Crystal, Symmetry, Theory, Remark, Result
orthorhombic CoGeNa2O4, "Pmn21, no. 31", r2SCAN+U, without scattering by spins, "lattice thermal conductivity along the a axis at 300 K from the Boltzmann transport equation with r2SCAN+U 13.56 W m-1 K-1; b-axis lattice thermal conductivity κl at T = 300 K from Boltzmann transport theory at the r²SCAN+U level 6.08 W m-1 K-1; r²SCAN+U Boltzmann transport lattice thermal conductivity κ_lat along [001] at 300 K 9.54 W m-1 K-1; largest eigenvalue of κ_lat (r2SCAN+U, phonon BTE, T = 300 K) 13.56 W m-1 K-1; average κL at 300 K without isotope scattering (r2SCAN+U, phonon BTE) 9.80 W m-1 K-1"
Pt2TiO6, Pnnm, r2SCAN+U, -, "lattice thermal conductivity along the a axis at 300 K from the Boltzmann transport equation with r2SCAN+U 13.38 W m-1 K-1; b-axis lattice thermal conductivity κl at T = 300 K from Boltzmann transport theory at the r²SCAN+U level 16.69 W m-1 K-1; r²SCAN+U Boltzmann transport lattice thermal conductivity κ_lat along [001] at 300 K 40.80 W m-1 K-1; largest eigenvalue of κ_lat (r2SCAN+U, phonon BTE, T = 300 K) 40.80 W m-1 K-1; MFP above which phonons contribute half of κL at 300 K from the Boltzmann transport equation with r²SCAN+U 71.8 nm; average κL at 300 K without isotope scattering (r2SCAN+U, phonon BTE) 23.78 W m-1 K-1"